According to PBEsol+DMFT at 600 K with a fixed double counting, TaFe (R-3m) has a magnetic-ion contribution to the states at the poorer edge of the DMFT gap (0 if there is no gap or a wide band sets it) of 0.00 %.